{"compound": "PdPt₃Cu₆", "space_group": "No. 11", "method": "r2SCAN", "ħω_p [eV]": 5.14, "√⟨v_F²⟩ [×10⁵ m/s]": 5.69, "product of resistivity and mean free path [×10⁻¹⁶ Ω m²]": 11.4, "lowest free-carrier plasma energy [eV]": 4.95, "ħω_p (max) [eV]": 5.34, "ρλ product along the best axis [×10⁻¹⁶ Ω m²]": 10.4}
{"compound": "Ba₅Au₄", "space_group": "No. 14", "method": "r2SCAN", "ħω_p [eV]": 1.82, "√⟨v_F²⟩ [×10⁵ m/s]": 2.62, "product of resistivity and mean free path [×10⁻¹⁶ Ω m²]": 41.2, "lowest free-carrier plasma energy [eV]": 1.74, "ħω_p (max) [eV]": 1.97, "ρλ product along the best axis [×10⁻¹⁶ Ω m²]": 36.3}
{"compound": "Sc₃Pt₄Sn₄", "space_group": "No. 71", "method": "r2SCAN", "ħω_p [eV]": 2.52, "√⟨v_F²⟩ [×10⁵ m/s]": 3.49, "product of resistivity and mean free path [×10⁻¹⁶ Ω m²]": 30.2, "lowest free-carrier plasma energy [eV]": 1.77, "ħω_p (max) [eV]": 3.22, "ρλ product along the best axis [×10⁻¹⁶ Ω m²]": 21.3}
{"compound": "V6Ge2B", "space_group": "P-62m", "method": "r2SCAN", "ħω_p [eV]": 2.30, "√⟨v_F²⟩ [×10⁵ m/s]": 2.18, "product of resistivity and mean free path [×10⁻¹⁶ Ω m²]": 21.9, "lowest free-carrier plasma energy [eV]": 1.89, "ħω_p (max) [eV]": 2.96, "ρλ product along the best axis [×10⁻¹⁶ Ω m²]": 14.6}
{"compound": "BaPt₃As", "space_group": "No. 63", "method": "r2SCAN", "ħω_p [eV]": 3.37, "√⟨v_F²⟩ [×10⁵ m/s]": 4.24, "product of resistivity and mean free path [×10⁻¹⁶ Ω m²]": 20.7, "lowest free-carrier plasma energy [eV]": 2.32, "ħω_p (max) [eV]": 4.48, "ρλ product along the best axis [×10⁻¹⁶ Ω m²]": 12.4}
{"compound": "CaGaGe", "space_group": "No. 12", "method": "r2SCAN", "ħω_p [eV]": 3.30, "√⟨v_F²⟩ [×10⁵ m/s]": 6.32, "product of resistivity and mean free path [×10⁻¹⁶ Ω m²]": 31.1, "lowest free-carrier plasma energy [eV]": 2.80, "ħω_p (max) [eV]": 4.12, "ρλ product along the best axis [×10⁻¹⁶ Ω m²]": 22.6}
{"compound": "Ba₂Au₃Sn₅", "space_group": "No. 15", "method": "r2SCAN", "ħω_p [eV]": 3.17, "√⟨v_F²⟩ [×10⁵ m/s]": 6.10, "product of resistivity and mean free path [×10⁻¹⁶ Ω m²]": 32.9, "lowest free-carrier plasma energy [eV]": 2.81, "ħω_p (max) [eV]": 3.38, "ρλ product along the best axis [×10⁻¹⁶ Ω m²]": 28.2}
{"compound": "NbIn", "space_group": "No. 139", "method": "r2SCAN", "ħω_p [eV]": 3.45, "√⟨v_F²⟩ [×10⁵ m/s]": 3.47, "product of resistivity and mean free path [×10⁻¹⁶ Ω m²]": 17.5, "lowest free-carrier plasma energy [eV]": 2.77, "ħω_p (max) [eV]": 4.53, "ρλ product along the best axis [×10⁻¹⁶ Ω m²]": 10.3}
{"compound": "NiSc₂N₂", "space_group": "No. 139", "method": "r2SCAN", "ħω_p [eV]": 2.45, "√⟨v_F²⟩ [×10⁵ m/s]": 4.26, "product of resistivity and mean free path [×10⁻¹⁶ Ω m²]": 36.8, "lowest free-carrier plasma energy [eV]": 1.59, "ħω_p (max) [eV]": 2.78, "ρλ product along the best axis [×10⁻¹⁶ Ω m²]": 29.3}
{"compound": "Zr₃Co₂Au₃", "space_group": "No. 189", "method": "r2SCAN", "ħω_p [eV]": 2.98, "√⟨v_F²⟩ [×10⁵ m/s]": 3.26, "product of resistivity and mean free path [×10⁻¹⁶ Ω m²]": 19.0, "lowest free-carrier plasma energy [eV]": 2.71, "ħω_p (max) [eV]": 3.46, "ρλ product along the best axis [×10⁻¹⁶ Ω m²]": 16.3}
{"compound": "Sc₃NiAl₂C", "space_group": "No. 227", "method": "r2SCAN", "ħω_p [eV]": 1.60, "√⟨v_F²⟩ [×10⁵ m/s]": 2.11, "product of resistivity and mean free path [×10⁻¹⁶ Ω m²]": 42.9, "degree of spin polarization of the current [%]": 3}
{"compound": "Hf₆RhGa₂", "space_group": "No. 189", "method": "r2SCAN", "ħω_p [eV]": 3.78, "√⟨v_F²⟩ [×10⁵ m/s]": 3.36, "product of resistivity and mean free path [×10⁻¹⁶ Ω m²]": 13.0, "lowest free-carrier plasma energy [eV]": 2.31, "ħω_p (max) [eV]": 5.67, "ρλ product along the best axis [×10⁻¹⁶ Ω m²]": 6.85}